DFT results

MgO, interstitial Li diffusion, singly positive by DFT (r2SCAN) (remark: this method missed its lab check) => migration barrier (in all three dimensions) 1.46 eV
C13H10Cl5NO (P-1) by r2SCAN+rVV10 => electrons per atom (filled shells, N 2p) 3.4, band centre from the valence band top (filled shells, N 2p) -3.98 eV, electrons per atom (filled shells, Cl 3p) 5.0, band centre from the valence band top (filled shells, Cl 3p) -3.52 eV
rhombohedral Y2Cu12Al5 (R-3m) by DFT (r2SCAN) => reflectance (450 nm) 45 %, reflectance (550 nm) 63 %, reflectance (633 nm) 68 %, reflectance (650 nm) 69 %
monoclinic CoF3 (C2/m) by hybrid DFT (HSE06) => calculated band gap 4.20 eV
monoclinic CrTaS4 (P2/m) by r2SCAN+rVV10 => calculated band gap 0.00 eV
tetragonal YScIn (I4mm) by DFT (r2SCAN) => Neel temperature 300 K, mean field temperature 545 K, magnon bandwidth 662 meV
rhombohedral Pt3GaO8 (R-3m) by r2SCAN+rVV10 => mean on site force constant (Pt) 671 N/m, mean on site force constant (Ga) 189 N/m, mean on site force constant (O) 246 N/m
triclinic C12H14O16Zn3(100) surface (P-1), top layer ZnO, then H, from the bulk band edges by r2SCAN+rVV10 => surface ionization energy 7.03 eV
tetragonal Pd6PtAu (P4/mmm) by DFT (r2SCAN) => energy of formation -0.04 eV/atom
Rb2ZrTe3 (P21/c) by r2SCAN+rVV10 => lattice thermal conductivity in its best direction at 300 K by the Boltzmann equation in r2SCAN 0.62 W/(m K)
tetragonal Pb2Hg2ZnSe5 (I-4m2) by DFT (PBEsol) => volume 31.1 Å³/atom
Pm-3m CuAu3(100) on Fm-3m CaS(100) by r2SCAN+rVV10 with HSE06 band edges (remark: this method failed a lab check: a barrier's change between two metals on one substrate) => electron barrier 1.11 eV, hole barrier 2.28 eV
tetragonal LaAg3Au (I4mm) by DFT (r2SCAN) => mean Bader charge (La) 1.62 e, mean Bader charge (Ag) -0.22 e, mean Bader charge (Au) -0.96 e
monoclinic Sr2Rh2As (C2/c) by DFT (r2SCAN) => volume 22.6 Å³/atom
tetragonal Ca2Mg2As2O (I4/mmm), mobile holes (h⁺) by r2SCAN+SOC => Seebeck coefficient at 900 K (doping 1e+18 per cm³) 726 μV/K, Seebeck coefficient at 900 K (doping 1e+19 per cm³) 529 μV/K, Seebeck coefficient at 900 K (doping 1e+20 per cm³) 337 μV/K, Seebeck coefficient at 900 K (doping 1e+21 per cm³) 175 μV/K
KGaSn2F8 (P-1) by hybrid DFT (HSE06) => calculated band gap 4.82 eV
Cd5SeS4 (R3m), S on Cd's site, site 3a at 0 0 0.8 by r2SCAN+rVV10 with HSE06 band edges (remark: further charges may be stable) => transition level above valence band (+1/0) 0.38 eV, transition level below conduction band (+1/0) 1.33 eV, transition level above valence band (0/-1) 1.33 eV, transition level below conduction band (0/-1) 0.38 eV, transition level above valence band (-1/-2) 1.54 eV, transition level below conduction band (-1/-2) 0.18 eV
rhombohedral BiP (R3m) by hybrid DFT (HSE06) (remark: without spin-orbit coupling) => calculated band gap 0.23 eV
cubic ordered Si0.5Ge0.5 (F-43m), interstitial vanadium diffusion, ordered zinc-blende, net charge 0, unpaired electrons: 1 by hybrid DFT (HSE06) (remark: If the spin changes on the way, to 5 unpaired electrons, the barrier in r2SCAN could be as low as 0.89 eV; If the spin changes on the way, to 5 unpaired electrons, the barrier in HSE06 could be as low as 0.68 eV; If the spin changes on the way, to 3 unpaired electrons, the barrier in r2SCAN could be as low as 1.07 eV; If the spin changes on the way, to 3 unpaired electrons, the barrier in HSE06 could be as low as 0.86 eV) => migration barrier (in all three dimensions) 1.34 eV
tetragonal NaLaTe2O8 (I-4) by hybrid DFT (HSE06) => calculated band gap 4.32 eV
triclinic C6H5K2NaO7 (P-1), Cl incorporated on the O sublattice, lattice site 2i, frac. coords [0.41, 0.09, 0.2] by r2SCAN+rVV10 with HSE06 band edges => zero phonon line (electron capture at charge +1) 3.26 eV, classical barrier to nonradiative capture (electron capture at charge +1) 0.11 eV
orthorhombic ZrTiVN4 (Cmc21) by DFT (r2SCAN) => energy of formation -1.53 eV/atom
half-Heusler TiIrAs, +1% biaxial strain parallel to (001) by PET-OMAD-S+D3(BJ) (machine-learned potential) => volume 16.5 Å³/atom
hexagonal BaPtAu3 (P63/mmc) by DFT (r2SCAN) => unscreened plasma energy of free electrons 3.53 eV, least unscreened plasma energy over polarisations 2.87 eV, lowest plasmon 10.81 eV, sunlight absorbed by an opaque piece 52 %, daylight through a 10 nm film 30 %, width of hyperbolic range 0.00 eV
monoclinic Ca2MgNpO6 (P21/c) by r2SCAN+U => nearest neighbours (Np–O) 2.06 Å, nearest neighbours (Mg–O) 2.10 Å, nearest neighbours (Ca–O) 2.33 Å
Cs2KYbF6 (Fm-3m) by DFT (r2SCAN) => distance to the next valence band of its spin 0.00 eV, distance to the valence top of the other spin 0.96 eV
tetragonal TiAlN2(110) [rock salt (100)] on tetragonal V3S(110) by r2SCAN+rVV10 => work of separation 2.09 J/m², shortest distance across 1.99 Å, contact potential -0.996 eV
tetragonal SrLaIn6 (P4/mmm) by DFT (r2SCAN) => states at the Fermi level 0.56 per eV per atom
LiAlGeTe4 (I-4) by DFT (r2SCAN) => energy of formation -0.49 eV/atom
tetragonal In(001) on cubic ThN(100) by r2SCAN+rVV10 => work of separation 1.46 J/m², shortest distance across 3.02 Å, contact potential 1.50 eV
O'3-NaNiO2, T = 300 K by r2SCAN+U => lattice thermal conductivity 17 W/(m K), isotopically pure lattice thermal conductivity 18 W/(m K), lattice thermal conductivity in 100 nm grains 13 W/(m K), lattice thermal diffusivity 5.3 mm²/s, isochoric heat capacity 3.27 MJ/(m³ K), heat capacity weighted anharmonic linewidth percent of frequency 1.6
orthorhombic CdHg4Se3Te2 (Imm2), +1.6% biaxial strain parallel to (001) by DFT (r2SCAN) => lattice constant a 4.575 Å, lattice constant b 4.575 Å, lattice constant c 30.58 Å, density 7.300 g/cm³, mean distance to the nearest neighbour 2.726 Å, shortest distance from Cd to its first shell of neighbours 2.689 Å